Compound, Space group, Method, Reflectivity at 450 nm [%], Reflectivity at 550 nm [%], Reflectivity at 633 nm [%], Reflectivity at 650 nm [%]
ErPdTl, P-62m, DFT-r2SCAN, 41, 56, 52, 51
Ba₃Ga₂Al₃, P6₃/mmc, DFT-r2SCAN, 52, 52, 52, 52
Mg₅Zn₂Al, P6₃/mmc, DFT-r2SCAN, 82, 80, 78, 77
V₃Fe₂Pt₃, Immm, DFT-r2SCAN, 60, 56, 56, 55
Ti₂Ni₉Ge, P4/mmm, DFT-r2SCAN, 63, 62, 66, 68
CaHfNbIr₂, I-4m2, DFT-r2SCAN, 40, 40, 44, 46
NdPdSb, P6₃/mmc, DFT-r2SCAN, 37, 46, 51, 51
TaMoPt2, P4/mmm, DFT-r2SCAN, 62, 60, 59, 59
Mg2Hf2Rh3, R-3m, DFT-r2SCAN, 42, 53, 50, 49
GdCo₂Si₂, I4/mmm, DFT-r2SCAN, 43, 44, 46, 48
Ca₃PdSi₃, C2/m, DFT-r2SCAN, 45, 40, 37, 36
Hf₄PSe₅, C2/m, DFT-r2SCAN, 39, 46, 48, 47